Calculations on Mo5Ta3 (Amm2, #38) with PBEsol yield a unit-cell volume (16 atoms) of 257.4 Å³.
With PET-OMat-S (machine-learned potential), we obtain for Au2NiLa2 (C2/m, #12) a unit cell volume of 490.1 Å³, a number of formula units Z of 4 and a volume per atom of 24.50 Å³.
With r2SCAN, we obtain for Mg5B3O9F (Pnma, #62) a unit cell volume of 673.9 Å³, a number of formula units Z of 4 and a volume per atom of 9.360 Å³.
With r2SCAN, we obtain for ZnIn2SiAs4 (I-42m) a volume of the unit cell of 396.8 Å³ and a number of atoms in the cell of 16.
Calculations on WFe4 (Fmmm) with r2SCAN yield a unit cell volume (Z = 4) of 247.3 Å³.
Calculations on CuTmLi4O4 (C2/m, #12) with r2SCAN yield a cell volume of 196.0 Å³ and a number of atoms in the cell of 20.
Calculations on Cr9PdRb2S16 (P1, #1) with r2SCAN yield a cell volume V (28 atoms) of 531.4 Å³.
With GFN1-xTB (tight binding), we obtain for Al3PAs2 (I-4m2, #119) a unit cell volume of 258.3 Å³, a number of atoms in the cell of 12 and a volume per atom of 21.53 Å³.
Calculations on Cu2LaSr2O7 (I4/mmm, #139) with r2SCAN yield a volume of the unit cell (Z = 2) of 294.5 Å³.
With PBEsol, we obtain for AlPtMo3Nb3 (R3, #146) a cell volume (hexagonal axes) of 382.7 Å³ and a number of atoms in the cell of 24.
With vdW-DF2, we obtain for Nb2WTaSi4P4 (I4mm, #107) a unit cell volume of 388.7 Å³ and a number of formula units Z of 2.
Calculations on Ru8Y7Ca8Sr8AsO48 (P1, #1) with r2SCAN yield a cell volume (80 atoms) of 1057 Å³.
With r2SCAN, we obtain for Ga8RhIr5La4Mg2 (I-42m, #121) a unit cell volume of 784.6 Å³ and a number of formula units Z of 2.
With r2SCAN, we obtain for OsCePN (P4/nmm, #129) a unit cell volume (Z = 2) of 131.8 Å³ and a volume per atom of 16.47 Å³.
Calculations on YFe2OsB2 (P6422) with r2SCAN yield a volume of the unit cell (Z = 3) of 221.2 Å³ and a volume per atom of 12.29 Å³.
With SCAN+rVV10, we obtain for TiNBr (R-3m, #166) a volume of the unit cell (hexagonal axes, Z = 6) of 290.5 Å³ and a volume per atom of 16.14 Å³.